Calculated properties

Crystal & Symmetry & Functional & Volume [Å³ per atom] \\
\hline
Li2HgZnI4 & I-42m & r2SCAN meta-GGA & 36.4 \\
Pd2RhSe2 & Ibam & r2SCAN meta-GGA & 17.1 \\